Crystal & Space group & System & Theory & Result \\
\hline
Ba4InTaO8 & Cmmm, #65 & - & r²SCAN & first moment of the normalized barium partial phonon density of states 104 1/cm; first moment of the normalized indium partial phonon density of states 184 1/cm; first moment of the normalized tantalum partial phonon density of states 181 1/cm; first moment of the normalized oxygen partial phonon density of states 354 1/cm \\
Sr3LaPd4 & P4/mmm, #123 & - & r²SCAN & interband imaginary permittivity ε″ at 3 eV 7.0; interband imaginary permittivity ε″ at 5 eV 5.4 \\
In5GaSb5As & P3m1 & -0.75% biaxial strain in the (0001) plane & r²SCAN & atomic volume 32.7 Å³/atom \\
Sc4Pt3Zn & R-3m, #166 & - & r²SCAN & product of resistivity and electron mean free path along the least favourable axis 14.5 ×10⁻¹⁶ Ω m² \\
CdMnAl4Se8 & P-4, #81 & - & HSE & calculated minimum vertical gap between the valence and conduction bands 3.25 eV \\
LaNiZn & C2/m, #12 & - & r²SCAN & ħω_p 3.26 eV; Fermi-surface rms average of v_F 3.63 ×10⁵ m/s; bulk resistivity × electron mean free path 18.4 ×10⁻¹⁶ Ω m²; smallest intraband plasma frequency 2.83 eV; max. plasma freq. 3.52 eV; ρ_0λ along the best axis 16.9 ×10⁻¹⁶ Ω m² \\
VCr2PtN & P4/mmm, #123 & - & r²SCAN & V-projected spin moment magnitude from a calculation with spin-orbit coupling 0.00 Bohr magnetons; Cr-projected spin moment magnitude from a calculation with spin-orbit coupling 2.16 Bohr magnetons; spin contribution to the total magnetic moment with SOC 0.00 μB per formula unit \\
CsCu2I3 & Cmcm, #63 & - & BEEF-vdW & E_f -0.66 eV per atom \\